* Ag3NbS4 (P-43m), temperature: 600, bands: hse06, doping: 21: Boltzmann transport at a constant relaxation time (r2SCAN's bands fitted to HSE06's, with spin-orbit coupling) Seebeck coefficient with 10²¹ holes per cm³ at 600 K from the bands alone 125 μV/K, conductivity mass with 10²¹ holes per cm³ at 600 K 1.07 mₑ, complexity factor with 10²¹ holes per cm³ at 600 K 3.3, peak power factor with holes at 600 K for 10 fs 42.6 μW/(cm K²), peak power factor with holes at 600 K for 10 fs along the best axis 42.6 μW/(cm K²), ratio of the best axis's peak power factor with holes at 600 K to the worst axis's at that doping 1.0